First-principles data

Task: estimate the r2SCAN, with independent particles result for orthorhombic uranium iridium germanide (UIrGe) in #62.
Answer: 193 nm k value of the film 2.15, optical constant n of the film at a wavelength of 193 nm 1.89 and film thickness required to reach an optical density of 3 at 193 nm 49 nm

Task: estimate the r2SCAN result for tetragonal calcium ruthenium aluminum boride (CaRu2Al2B) in #123.
Answer: mean atomic volume 16.2 Å³/atom